calcium nickel ruthenium boride CaNiRuB2 [#119] by DFT-r2SCAN → ρ_a(300 K) 32 μΩ cm, ρ (I ∥ c) at 300 K 320 μΩ cm
Ti2BN [Cmcm] by DFT-r2SCAN → ρ_a(300 K) 31 μΩ cm, electrical resistivity along the b axis at 300 K 32 μΩ cm, ρ (I ∥ c) at 300 K 23 μΩ cm
L10 AgAu [P4/mmm] by PBEsol + spin-orbit coupling → ρ_a(300 K) 2.6 μΩ cm, ρ (I ∥ c) at 300 K 2.7 μΩ cm
YHfPd4Al2 intermetallic [#187] by DFT-r2SCAN → ρ_a(300 K) 17 μΩ cm, ρ (I ∥ c) at 300 K 42 μΩ cm
titanium boride Ti3B4 [#71] by DFT-r2SCAN → ρ_a(300 K) 8.4 μΩ cm, electrical resistivity along the b axis at 300 K 17 μΩ cm, ρ (I ∥ c) at 300 K 19 μΩ cm
YRu2Ge2 [I4/mmm] by DFT-r2SCAN → ρ_a(300 K) 27 μΩ cm, ρ (I ∥ c) at 300 K 14 μΩ cm
La8GeAs3Se4 [#166] by DFT-r2SCAN → ρ_a(300 K) 22 μΩ cm, ρ (I ∥ c) at 300 K 23 μΩ cm
lanthanum copper antimonide LaCuSb2 [#129] by DFT-r2SCAN → ρ_a(300 K) 22 μΩ cm, ρ (I ∥ c) at 300 K 300 μΩ cm
calcium nickel arsenide CaNi4As3 [#123] by DFT-r2SCAN → ρ_a(300 K) 31 μΩ cm, ρ (I ∥ c) at 300 K 45 μΩ cm
Y2AgAu3Al4 [P-4m2] by DFT-r2SCAN → ρ_a(300 K) 15 μΩ cm, ρ (I ∥ c) at 300 K 24 μΩ cm
CaAuAl intermetallic [#62] by PBEsol + spin-orbit coupling → ρ_a(300 K) 34 μΩ cm, electrical resistivity along the b axis at 300 K 20 μΩ cm, ρ (I ∥ c) at 300 K 28 μΩ cm
SrAu4Cd2 intermetallic [#139] by PBEsol + spin-orbit coupling → ρ_a(300 K) 12 μΩ cm, ρ (I ∥ c) at 300 K 17 μΩ cm
LaPdPb intermetallic [#189] by DFT-r2SCAN → ρ_a(300 K) 66 μΩ cm, ρ (I ∥ c) at 300 K 38 μΩ cm
Ni2AuGe4 [R-3m] by DFT-r2SCAN → ρ_a(300 K) 11 μΩ cm, ρ (I ∥ c) at 300 K 27 μΩ cm